{"compound": "B2 VRu", "space_group": "Pm-3m", "method": "optB88-vdW", "volume of the unit cell (Z = 1) [Å³]": 27.30}
{"compound": "Sn4SO2Se3Te2", "space_group": "Pm", "method": "r²SCAN+rVV10", "volume of the conventional unit cell (12 atoms) [Å³]": 315.8}
{"compound": "strontium titanium oxide SrTiO3", "space_group": "R3c, rhombohedral", "method": "PBEsol", "cell volume (hexagonal axes, Z = 6) [Å³]": 353.7, "volume per atom [Å³]": 11.79}
{"compound": "strontium copper zinc hydride SrCuZnH", "space_group": "P4/nmm, tetragonal", "method": "r2SCAN", "volume of the conventional unit cell [Å³]": 150.6, "number of formula units Z": 2}
{"compound": "BSeBr", "space_group": "Cc, monoclinic", "method": "r²SCAN+rVV10", "unit-cell volume (12 atoms) [Å³]": 304.1, "volume per atom [Å³]": 25.34}
{"compound": "barium magnesium telluride BaMgTe4", "space_group": "P21/c, monoclinic", "method": "LAK", "cell volume V (12 atoms) [Å³]": 461.0, "volume per atom [Å³]": 38.42}
{"compound": "copper zinc oxide CuZnO2", "space_group": "Pmma, orthorhombic", "method": "rev-vdW-DF2", "unit cell volume [Å³]": 100.2, "number of formula units Z": 2}
{"compound": "barium vanadium fluoride Ba3VF10", "space_group": "Cmcm, orthorhombic", "method": "PBE+U", "cell volume V (Z = 4) [Å³]": 880.3}
{"compound": "Ni-Pd-Ag-Bi compound Ni2Pd4AgBi", "space_group": "P4/mmm, tetragonal", "method": "PBEsol", "unit cell volume [Å³]": 119.2, "number of atoms in the cell": 8}
{"compound": "Ti4InSbN2", "space_group": "P-6m2", "method": "PBEsol", "volume of the conventional unit cell (Z = 1) [Å³]": 113.5}
{"compound": "Lu2ScAlO6", "space_group": "C2/m", "method": "vdW-DF2", "volume of the conventional unit cell (20 atoms) [Å³]": 237.4}
{"compound": "Hf2CuPdAl2", "space_group": "C2/m", "method": "HISS", "volume of the unit cell (12 atoms) [Å³]": 196.4}
{"compound": "Sn2GeSi", "space_group": "C2/m, monoclinic", "method": "PBE", "volume of the unit cell [Å³]": 457.0, "number of formula units Z": 4}
{"compound": "ordered In0.5Ga0.5As", "space_group": "P3m1, trigonal", "method": "r²SCAN+rVV10", "unit cell volume [Å³]": 202.3, "number of atoms in the cell": 8}
{"compound": "FeB", "space_group": "P-6m2", "method": "SCAN", "volume of the conventional unit cell (2 atoms) [Å³]": 15.95}
{"compound": "Sc-Ru-Co compound Sc6Ru5Co", "space_group": "Immm, orthorhombic", "method": "r2SCAN", "unit-cell volume [Å³]": 385.7, "number of atoms in the cell": 24, "volume per atom [Å³]": 16.07}